{"compound": "ZnAs2Te", "space_group": "R3m", "system": "+1% biaxial strain in the (0001) plane, other dimensions held", "method": "r2SCAN+D4", "directionally averaged hole effective mass (harmonic mean) [m_0]": 0.276, "E_strain [meV/atom]": 1.890, "mean in-plane stress (negative in compression) [GPa]": 1.275}
{"compound": "ordered MgS0.2Se0.8", "space_group": "R3m", "method": "optB88-vdW", "directionally averaged hole effective mass (harmonic mean) [m_0]": 0.639}
{"compound": "MgBeCu2F8", "space_group": "P-1", "method": "HISS", "directionally averaged hole effective mass (harmonic mean) [m_0]": 3.929, "G_VRH [GPa]": 44.07, "aggregate Young's modulus Y (VRH) [GPa]": 111.9, "ω_max(Γ) of the simulation cell [cm-1]": 735.3, "largest atomic spin magnetic moment [μ_B]": 0.871, "Voigt-Reuss-Hill Poisson ratio ν_VRH": 0.270}
{"compound": "Cd2SnSe3S", "space_group": "Cm", "method": "DFT (r2SCAN)", "directionally averaged hole effective mass (harmonic mean) [m_0]": 0.455}
{"compound": "BeZn3Te3S", "space_group": "Cm", "method": "DFT (PBEsol)", "directionally averaged hole effective mass (harmonic mean) [m_0]": 0.257, "G_VRH [GPa]": 29.97, "aggregate Young's modulus Y (VRH) [GPa]": 76.77, "ω_max(Γ) of the simulation cell [cm-1]": 502.0, "energy relative to the composition-weighted average of BeZn3Te4 and BeZn3S4 in their I-42m forms [meV/atom]": 30.45, "Voigt-Reuss-Hill Poisson ratio ν_VRH": 0.281}
{"compound": "ordered Mg0.75Hg0.25Se", "space_group": "P-43m", "method": "DFT (PBEsol)", "directionally averaged hole effective mass (harmonic mean) [m_0]": 0.351, "G_VRH [GPa]": 14.67, "aggregate Young's modulus Y (VRH) [GPa]": 39.97, "elastic stiffness coefficient c11 [GPa]": 59.47, "elastic stiffness coefficient c12 [GPa]": 42.98, "elastic stiffness coefficient c44 [GPa]": 21.56}
{"compound": "ZrTeHI", "space_group": "R3m", "method": "r2SCAN+D3(BJ)", "directionally averaged hole effective mass (harmonic mean) [m_0]": 0.668}
{"compound": "alpha-SnSe", "space_group": "Pnma", "system": "+1.5% uniaxial strain along [001], other dimensions held", "method": "vdW-DF-C09", "directionally averaged hole effective mass (harmonic mean) [m_0]": 0.336, "expt.": "unstrained SnSe (orthorhombic, Pnma): hole mass 0.15 m_e (density-of-states)"}
{"compound": "MgBe2Te3", "space_group": "Cc", "method": "DFT (r2SCAN)", "directionally averaged hole effective mass (harmonic mean) [m_0]": 0.347, "G_VRH [GPa]": 27.45, "aggregate Young's modulus Y (VRH) [GPa]": 69.79, "Voigt-Reuss-Hill Poisson ratio ν_VRH": 0.271, "longitudinal wave velocity of the polycrystalline aggregate [km/s]": 4.399}
{"compound": "1T-PtS2", "space_group": "P-3m1", "system": "+3% biaxial strain in the (10-10) plane, other dimensions held", "method": "r2SCAN+D3(BJ)", "directionally averaged hole effective mass (harmonic mean) [m_0]": 0.563, "E_strain [meV/atom]": 14.17, "mean in-plane stress (negative in compression) [GPa]": 3.817}
{"compound": "C3H9In", "space_group": "P42/n", "system": "at 4.5 GPa", "method": "rVV10", "remark": "doubtful", "directionally averaged hole effective mass (harmonic mean) [m_0]": 1.250}
{"compound": "4H-GeC", "system": "-4.5% uniaxial strain along [0001]", "method": "GFN1-xTB (tight binding)", "directionally averaged hole effective mass (harmonic mean) [m_0]": 0.547, "E_strain [meV/atom]": 27.96, "uniaxial stress (tension positive) [GPa]": -16.27}
{"compound": "ordered Hf0.5Zr0.5GeO4", "space_group": "Cm", "method": "DFT (r2SCAN)", "directionally averaged hole effective mass (harmonic mean) [m_0]": 3.665}
{"compound": "InGa5P2As4", "space_group": "Pm", "system": "+1.2% biaxial strain in the (001) plane", "method": "DFT (PBEsol)", "directionally averaged hole effective mass (harmonic mean) [m_0]": 0.134, "E_strain [meV/atom]": 3.141, "mean in-plane stress (negative in compression) [GPa]": 1.815}
{"compound": "CsRb2AuC4N4", "space_group": "Cc", "method": "hybrid DFT (HSE06)", "remark": "doubtful", "directionally averaged hole effective mass (harmonic mean) [m_0]": 8.404}
{"compound": "CdHgZn6Te8", "space_group": "P3m1", "method": "AK13", "directionally averaged hole effective mass (harmonic mean) [m_0]": 0.412}
{"compound": "Cd5ZnS3Se3", "space_group": "P3m1", "system": "-0.75% biaxial strain in the (10-10) plane", "method": "AM05", "directionally averaged hole effective mass (harmonic mean) [m_0]": 0.290}
{"compound": "ordered In0.2Al0.8As0.8Sb0.2", "space_group": "I-4m2", "system": "+2.4% biaxial strain in the (001) plane", "method": "DFT (PBEsol)", "directionally averaged hole effective mass (harmonic mean) [m_0]": 0.176, "E_strain [meV/atom]": 7.898, "mean in-plane stress (negative in compression) [GPa]": 2.057}
{"compound": "SnSSe", "space_group": "P63mc", "system": "atomically thin sheet, 1 layer", "method": "LAK", "directionally averaged hole effective mass (harmonic mean) [m_0]": 0.414}
{"compound": "K2CdSnCl6", "space_group": "R-3", "method": "HISS+SOC", "directionally averaged hole effective mass (harmonic mean) [m_0]": 0.852, "G_VRH [GPa]": 9.10, "aggregate Young's modulus Y (VRH) [GPa]": 24.60, "elastic stiffness coefficient c11 [GPa]": 46.78, "elastic stiffness coefficient c12 [GPa]": 26.91, "elastic stiffness coefficient c13 [GPa]": 20.05}
{"compound": "Ca2MgO3", "space_group": "P-3m1", "method": "r2SCAN+D4", "directionally averaged hole effective mass (harmonic mean) [m_0]": 0.943}
{"compound": "ZnAlPSe", "space_group": "R3m", "method": "DFT (PBEsol)", "directionally averaged hole effective mass (harmonic mean) [m_0]": 0.295, "G_VRH [GPa]": 37.45, "aggregate Young's modulus Y (VRH) [GPa]": 96.58, "elastic stiffness coefficient c11 [GPa]": 134.3, "elastic stiffness coefficient c12 [GPa]": 51.46}
{"compound": "BiMoN3", "space_group": "Ama2", "method": "vdW-DF3-opt2", "directionally averaged hole effective mass (harmonic mean) [m_0]": 0.461}
{"compound": "KAlSe2", "space_group": "I-42d", "method": "DFT-LDA", "directionally averaged hole effective mass (harmonic mean) [m_0]": 0.592}
{"compound": "HgAlSbS", "space_group": "R3m", "method": "TASK", "directionally averaged hole effective mass (harmonic mean) [m_0]": 0.225}
{"compound": "BaPbHf2O6", "space_group": "Imm2", "method": "TASK", "remark": "doubtful", "directionally averaged hole effective mass (harmonic mean) [m_0]": 1.565}
{"compound": "Sb2Si3S9", "space_group": "P63/m", "system": "+1% biaxial strain in the (0001) plane", "method": "r2SCAN+D3(BJ)", "directionally averaged hole effective mass (harmonic mean) [m_0]": 2.326, "E_strain [meV/atom]": 0.772, "mean in-plane stress (negative in compression) [GPa]": 0.528}
{"compound": "Sn3Ge3Se2Te4", "space_group": "Cm", "method": "rev-vdW-DF2", "remark": "doubtful", "directionally averaged hole effective mass (harmonic mean) [m_0]": 0.321}
{"compound": "Sr2SiO4", "space_group": "I4/mmm", "method": "DFT (r2SCAN)", "directionally averaged hole effective mass (harmonic mean) [m_0]": 1.116}
{"compound": "SnSi2O6", "space_group": "C222", "method": "DFT (r2SCAN)", "directionally averaged hole effective mass (harmonic mean) [m_0]": 1.955}
{"compound": "C6Cl6", "space_group": "P21/c", "method": "rVV10", "directionally averaged hole effective mass (harmonic mean) [m_0]": 1.455}
{"compound": "KAsSeTe", "space_group": "R3m", "method": "DFT-LDA", "remark": "doubtful", "directionally averaged hole effective mass (harmonic mean) [m_0]": 0.915}